First-principles data

r2SCAN run on CaCoO5As (P-1, #2), spin-unpolarized finished: density = 4.73 g/cm³, cohesive energy = 4.84 eV/atom
HSE06 run on WNbLiO6 (R3, #146) finished: energy of formation = -2.4 eV/atom
B3LYP run on HfSiC2 (P3m1, #156), at the lattice parameters of TiSiC2 finished: theoretical band gap = 2.3 eV
r2SCAN+rVV10 run on aluminium niobate (Cmc2_1, #36) finished: energy of formation = -3.1 eV/atom
PBE run on antifluorite lithium telluride (Fm-3m, #225) finished: theoretical band gap = 2.5 eV
r2SCAN+U run on CoMnO3 (R-3), gap: own, wavelength: 589, thickness: 500 finished: birefringence at 589 nm = 0.094
r2SCAN run on AgPdH (P4/mmm, #123) finished: volume = 12 Å³/atom
HSE06 run on AlNaGe2As4 (I-4, #82) finished: theoretical band gap = 0.8 eV
r2SCAN+rVV10 run on Rb2HgTe (Fm-3m) finished: shear modulus = 10 GPa, Young's modulus = 25 GPa
r2SCAN+rVV10 run on Na2N3I (P2_1/c, #14) finished: density = 2.96 g/cm³, energy above competing phases = 28 meV/atom, cohesive energy = 3.60 eV/atom
r2SCAN+U run on K2CoI3F (Cm) (remark: the magnetic order is undecided) finished: net moment = 0.4 μB/atom
HSE06+D3(BJ) run on BN (F-43m) finished: theoretical band gap = 5.8 eV; vs experiment: band gap 6.36 eV (cubic, indirect)
r2SCAN+U run on CrYbTeO6 (P2_12_12, #18) finished: net moment = 0.0 μB/atom
rev-vdW-DF2 run on AgSeF5 (P4, #75) finished: density = 3.08 g/cm³, energy above competing phases = 63 meV/atom
r2SCAN run on RhCs3O3 (P-1, #2) (remark: the magnetic order is undecided) finished: net moment = 0.3 μB/atom
HSE06 run on VCoO4 (Pnc2, #30) finished: theoretical band gap = 2.3 eV
r2SCAN+rVV10, harmonic run on LiRbSiP2 (P4_222, #93) finished: lowest optical phonon at Γ (negative if imaginary) by r2SCAN = 45 cm⁻¹, highest phonon at Γ without the LO shift by r2SCAN = 511 cm⁻¹, lowest phonon among the waves that double the cell (negative if imaginary) by r2SCAN = 25 cm⁻¹, most imaginary phonon (negative, or 0 if there is none) by r2SCAN = 0 cm⁻¹, top of the phonon spectrum by r2SCAN = 511 cm⁻¹, mean phonon frequency by r2SCAN = 254 cm⁻¹
HSE06 run on In5NaSe5S3 (R3m, #160) finished: band gap by HSE06 = 0.85 eV
PBE+U run on VMgLiF7 (C2, #5) finished: theoretical least direct gap = 1.32 eV
PBEsol run on Al2GaP2As (P3m1, #156), +1% (0001) biaxial strain finished: hole mass (harmonic mean over directions) = 0.258 m_e, energy relative to the unstrained cell = 2.229 meV/atom, mean in-plane stress, positive in tension = 1.728 GPa
r2SCAN run on MnW2B2 (Immm, #71) finished: net moment = 0.4 μB/atom
r2SCAN run on ordered AgFeSe0.5S1.5 (P2_1, #4) finished: net moment = 0.0 μB/atom
r2SCAN+rVV10 run on Bi4Se3S3 (Pmn21) finished: density = 7.31 g/cm³, energy above competing phases = 10 meV/atom, cohesive energy = 3.19 eV/atom
PBEsol run on AlB2-type scandium diboride, -0.8% (10-10) biaxial strain finished: lowest optical phonon at the zone centre (negative if imaginary) = 435.9 cm⁻¹, electron-phonon coupling constant λ = 0.298, electrons' mean free path at 300 K = 14.45 nm
PBEsol run on WNbSi4 (P4/mmm, #123) finished: energy of formation = -0.5 eV/atom
r2SCAN run on lithium hydrogen phosphate (Pmn2_1, #31) finished: density = 2.31 g/cm³, energy above competing phases = 30 meV/atom, cohesive energy = 4.77 eV/atom
r2SCAN+rVV10 run on Li2BeF4 (Pnma) finished: energy of formation = -3.4 eV/atom; vs experiment: Li2BeF4 (R-3): formation enthalpy -544.25 kcal/mol, or -3.3716 eV/atom (298 K)
PBEsol run on ZrMgN2 (R-3m, #166) finished: static permittivity = 48
a fit to the RPA's screening (on r2SCAN's bands) run on MgLi2S2 (P6_3mc, #186) finished: inverse range of the screening = 1.18 Å⁻¹
PBE run on NiGeSe (P2_13, #198) finished: energy of formation = -0.3 eV/atom
r2SCAN+U run on CrNiLa2O6 (P-1, #2) finished: lead of parallel spins with both orders on one structure = 10.5 meV per magnetic atom, change of the lead of parallel spins for each 1% more volume = -0.49 meV per magnetic atom, excess volume of parallel spins over the opposed order = -0.08 %, size of the moments with parallel spins over that in the opposed order = 1.02
r2SCAN run on Fe3La3Ca2O12 (P1, #1) finished: volume = 12 Å³/atom